First-principles data

At the r2SCAN meta-GGA level, the (0001) surface plane of CoRu₃ (No. 194) (4.2-Å-thick slab) (remark: doubtful) shows a surface energy γ of 2.44 J/m^2.
According to r2SCAN+rVV10, YPSe₂S₂ (No. 2) has an Y 4d orbital occupancy per atom of 1.7, a P 3p orbital occupancy per atom of 2.9, a Se 4p orbital occupancy per atom of 4.4, a mean energy of the filled selenium 4p states measured from the valence band edge of -1.89 eV, a S 3p orbital occupancy per atom of 4.6 and a mean energy of the filled sulfur 3p states measured from the valence band edge of -2.67 eV.